Calculated properties

Np4AgO12 (P-1, triclinic) | r²SCAN | formation energy relative to the convex hull 6 meV per atom | E_coh per atom 5.99 eV per atom | ρ 7.41 g cm⁻³ | ΔE_f with SOC -2.838 eV per atom
In2SeSH2 (P1, triclinic), superlattice period 1 + 1 | PET-OMAD-S+D3(BJ) (machine-learned potential) (remark: doubtful: it relaxed to a cell whose proportions differ from the given one's by over 8%) | G_H 12.68 GPa | Hill Young's modulus E_H 31.10 GPa | largest normal-mode wavenumber at the simulation cell's Brillouin-zone center 3913 cm-1 | Poisson's ratio (Voigt–Reuss–Hill average) 0.226
Y4GaN5 (Imm2, orthorhombic) | r²SCAN | average electron effective mass 0.33 mₑ
Cs2PdI2Br4 (I4/mmm) | HSE06 | calculated E_gap 1.22 eV
K2In2S3Te (C2), +2% biaxial strain in the (010) plane | HSE06 | calculated direct band gap 2.754 eV | strain-induced change in total energy 2.995 meV per atom | average in-plane normal stress (+ tensile, − compressive) 0.755 GPa
Bi2Ca2Sr2O (I4/mmm, tetragonal) | r2SCAN + spin-orbit coupling (remark: The undoped crystal's own electrons and holes change the coefficient by 10 μV/K or more up to 10¹⁸ per cm³ at 900 K, and the second set's often at heavier doping and lower temperature too. Those values hang on the gap, and on giving electrons and holes the same relaxation time. r2SCAN usually makes a gap too narrow. HSE06 gives these bands a gap of 0.75 eV) | intrinsic a-axis thermopower at room temperature -74 uV/K | intrinsic a-axis thermopower at 600 K -45 uV/K | intrinsic a-axis thermopower at 900 K -33 uV/K | Seebeck coefficient along c at zero doping and T = 300 K -358 uV/K | Seebeck coefficient along c at zero doping and T = 600 K -58 uV/K | Seebeck coefficient along c at zero doping and T = 900 K 28 uV/K
Sr2MoO4 (Immm) | r2SCAN+U | modulus of rigidity 74.8 GPa | Young's modulus (Y) 191 GPa | Poisson ratio 0.28 | ρ 5.56 g cm⁻³ | inverse volume compressibility 141 GPa | universal anisotropy index A^U 0.42
TiLi3NaSe4 (P-43m, cubic) | r2SCAN+rVV10 | formation energy relative to the convex hull 41 meV per atom | E_coh per atom 3.75 eV per atom | ρ 2.95 g cm⁻³